Formula & Space group & Functional & Bare plasma frequency ω$_{pl}$ [eV] & rms band velocity at the Fermi level [×10⁵ m/s] & λ × ρ$_{0}$ [×10⁻¹⁶ Ω m²] & Minimum plasma frequency [eV] & Maximum plasma frequency [eV] & Product of bulk resistivity and mean free path (ρ$_{0λ}$) along the optimal axis [×10⁻¹⁶ Ω m²] \\
\hline
La$_{3}$Pt$_{2}$Ga$_{4}$ & C2/m, #12 & r2SCAN & 2.67 & 4.19 & 31.3 & 1.85 & 3.53 & 19.3 \\